crystal	symmetry	functional	result
Ag2 Ba1 Se4 Sn1	I222	HSE06	theoretical minimum direct band gap 1.13 eV
CaMgGa	P-62m	r²SCAN	crystallographic density D_x 3.07 g/cm³; formation energy with respect to competing phases -19 meV/atom; cohesive energy 2.61 eV atom⁻¹; DOS at the Fermi level 0.50 per eV per atom